Calculated properties

Calculations on Ac1 Cs2 I6 Na1 (R-3, No. 148) with r²SCAN+rVV10 yield a unit-cell volume (hexagonal axes) of 1444 Å³ and a number of atoms in the cell of 30. Calculations on fluorite-type PtAl2 with PBE yield a unit-cell volume of 210.0 Å³, a number of formula units Z of 4 and a volume per atom of 17.50 Å³. Calculations on GeC2N4 (Pn-3m) with PET-MAD-S 1.6+D3(BJ) (machine-learned potential) yield a unit-cell volume (14 atoms) of 317.1 Å³. With LDA, we obtain for HfWSe2Te2 (P-6m2) (remark: doubtful: it relaxed to a cell whose proportions differ from the given one's by over 8%) a unit-cell volume of 135.1 Å³, a number of formula units Z of 1 and a volume per atom of 22.51 Å³. With PET-OMat-S (machine-learned potential), we obtain for OsTlCl6 (R-3m) (remark: doubtful: it relaxed to a cell whose proportions differ from the given one's by over 8%) a unit-cell volume (hexagonal axes) of 771.6 Å³, a number of atoms in the cell of 24 and a volume per atom of 32.15 Å³. With r²SCAN+SOC, we obtain for antiperovskite Ba3SnO (Pm-3m, No. 221) a unit-cell volume of 163.5 Å³, a number of atoms in the cell of 5 and a volume per atom of 32.71 Å³. Calculations on Ba1 Pd1 S2 (Cmcm, No. 63) with r2SCAN yield a unit-cell volume (Z = 4) of 413.8 Å³ and a volume per atom of 25.86 Å³. Calculations on As1 Ir3 La6 (P2_1/m, No. 11) with r2SCAN yield a unit-cell volume of 590.6 Å³ and a number of formula units Z of 2.